With AFQMC on the volume (with the RPA's size correction), we obtain for Lu3MgN5Zr in Cm, #8 a volume by AFQMC of 12.91 Å³ per atom, a correction by AFQMC to the volume of 2.4 % and a bulk modulus by AFQMC of 189 GPa.